DFT results

formula	space group	system	method	remark	net magnetization [Bohr magnetons per atom]
Sr3Au	Cmcm	-	DFT (r2SCAN)	-	0.00
ZrMn6Al6	Imm2	-	DFT (r2SCAN)	-	0.00
Al2Ge4O10(O2)	P-1	-	r²SCAN+rVV10	-	0.00
Fe3RuIr4	Pmma	-	DFT (r2SCAN)	-	0.00
PbVS3	Cmc2_1	AFM, alternating (100) planes	DFT (PBEsol)	-	0.00
LiEu2	I4/mmm	-	DFT (r2SCAN)	-	0.00
AgMnIrCl6	P-31c	-	r²SCAN+U	-	0.00
Mn3Cu	Pm-3m	-	optB88-vdW	-	0.29
CuFeBr3Cl	P1	-	r²SCAN+U+rVV10	-	0.00
Ba2Zr2Al7Te	P-3m1	-	DFT (r2SCAN)	-	0.00
cerium oxychloride	P4/nmm	-	r²SCAN+U	-	0.33
Sc2Zn2Ga	C2/m	-	DFT (r2SCAN)	-	0.04
Ba2Cu2US5	C2/m	-	DFT (r2SCAN)	-	0.20
Sr7Sc16CrSe32	P-1	-	HSEsol	the magnetic order is undecided	0.07
VSb4	C2/c	-	DFT (PBEsol)	-	0.14
GeSeS	Pmmn	-	rev-vdW-DF2	-	0.00
Fe4CoNi7	P-1	-	DFT (r2SCAN)	-	1.54
VWS2Se2	P-3m1	-	HLE17	-	0.17
Na3TaO4	Pnma	-	r²SCAN+rVV10	-	0.00
Ti2MoN4	Cmcm	-	DFT (r2SCAN)	-	0.00
antifluorite K2ReCl6	Fm-3m	-	DFT-LDA	not the ground state	0.33
Co3BeSi4	Immm	-	DFT (r2SCAN)	-	0.00
Sc4In	I4/m	-	DFT (r2SCAN)	-	0.51
CaZn2P2	P-3m1	-	DFT (r2SCAN)	-	0.00